Computed values

When a Fe substitutional on Ir in In9Ir2Ba [P6/mmm] (1 of 4 replaced) is calculated with r²SCAN, the DOS within ~0.4 eV of E_F is 0.243 states/eV per atom.

When Hf5Te6Se2 [C2/m] is calculated with r²SCAN, the DOS within ~0.4 eV of E_F is 0.427 states/eV per atom.